First-principles data

Crystal	Symmetry	Method	Result
tetragonal SnSiAs2	I-42d, tetragonal	DFT (r2SCAN)	conventional cell volume 389.4 Å³; number of atoms in the cell 16
CuZr	Cmcm	DFT (PBEsol)	conventional cell volume (8 atoms) 135.5 Å³
monoclinic SiSSe	P21/c, monoclinic	SevenNet-l3i5+D3(BJ) (machine-learned potential)	conventional cell volume 291.8 Å³; number of atoms in the cell 12
trigonal Tl3As2Cl9	P-3m1, trigonal	r2SCAN+rVV10	conventional cell volume (14 atoms) 373.4 Å³; volume per atom 26.67 Å³
trigonal Sc2GaN3	P-3m1, trigonal	DFT (PBE)	conventional cell volume 65.66 Å³; number of formula units Z 1
hexagonal MgCsI3	P63/mmc, hexagonal	DFT (r2SCAN)	conventional cell volume (10 atoms) 419.8 Å³; volume per atom 41.98 Å³
hexagonal RhSeCl	P63mc, hexagonal	r2SCAN+rVV10	conventional cell volume (6 atoms) 123.4 Å³
trigonal Ta2W2S3Se5	P3m1, trigonal	vdW-DF-cx	conventional cell volume (12 atoms) 241.4 Å³
hexagonal Bi2PtHf6	P-62m, hexagonal	DFT (r2SCAN)	conventional cell volume 197.5 Å³; number of formula units Z 1
rhombohedral BeK2Cs2Sb2	R-3m, rhombohedral	PET-MAD-S 1.6 (machine-learned potential)	conventional cell volume (hexagonal axes, Z = 3) 962.4 Å³
monoclinic Sn2K2S5	C2/c, monoclinic	DFT (PBEsol)	conventional cell volume (36 atoms) 943.6 Å³
tetragonal PdCo4Mn5	P4/m, tetragonal	MACE-MPA-0 (machine-learned potential)	conventional cell volume 126.1 Å³; number of atoms in the cell 10; volume per atom 12.61 Å³
rocksalt InP	-	GFN1-xTB (tight binding)	conventional cell volume 160.6 Å³; number of formula units Z 4
trigonal ZrCs2Cl6	P-3m1, trigonal	DFT (r2SCAN)	conventional cell volume 282.7 Å³; number of atoms in the cell 9
orthorhombic TaKN2	Pna21, orthorhombic	DFT (PBE)	conventional cell volume (Z = 4) 304.5 Å³; volume per atom 19.03 Å³
hexagonal AlW2C	P63/mmc, hexagonal	hybrid DFT (HSE06)	conventional cell volume 105.0 Å³; number of atoms in the cell 8